First-principles data

| formula | space group | case | functional | remark | result |
|---|---|---|---|---|---|
| Y2CoNiC | P4/mmm | - | DFT (r2SCAN) | - | Im ε_inter at ħω = 3 eV 10; Im ε_inter at ħω = 5 eV 5.9 |
| Y₂TeS | No. 166 | - | RPA@r2SCAN | doubtful: it includes the strain energy of another functional's geometry | formation energy per atom -1.9 eV per atom |
| Na2CdZn3AlGaS8 | P1 | on the lattice of Ag2CdZn3AlGaS8 | DD-RSH-CAM | - | theoretical minimum direct band gap 4.567 eV |
| Ti₂Cu₃Si | No. 194 | - | DFT (r2SCAN) | - | ρλ figure of merit along the worst transport axis 19.8 ×10⁻¹⁶ Ω m²; spin polarization of the current -11 % |
| Sr3AlSb3 | Cmce | Sb vacancy, site 16g at 0.16 0.21 0.62 | hybrid DFT (HSE06) | further charges may be stable | (2+/+) level relative to the valence band maximum 0.19 eV; (2+/+) level's depth below the conduction band minimum 0.84 eV |
| Sr₂Pd₄Sn₃Sb | No. 115 | - | DFT (r2SCAN) | - | 4d orbital population per Pd atom (occupied states) 9.4; barycentre of the filled part of the Pd 4d band referenced to the Fermi energy -3.29 eV; 5s orbital population per Sn atom (occupied states) 1.5; barycentre of the filled part of the Sn 5s band referenced to the Fermi energy -7.50 eV; 5p orbital population per Sn atom (occupied states) 2.9; barycentre of the filled part of the Sn 5p band referenced to the Fermi energy -2.77 eV |
| Bi2MgO5 | Pbca | F on O's site, site 8c at 0.32 0.17 0.27, in equilibrium with the phases into which the crystal would decompose | r2SCAN with HSE06 band edges | further charges may be stable | formation energy at the VBM for charge state +1 -0.60 eV; formation energy at the VBM for charge state 0 1.05 eV |
| Hf₂NbCo | No. 123 | - | DFT (r2SCAN) | - | electronic density of states N(E_F) with SO coupling 0.78 per eV per atom; E_coh (SOC) 5.90 eV per atom |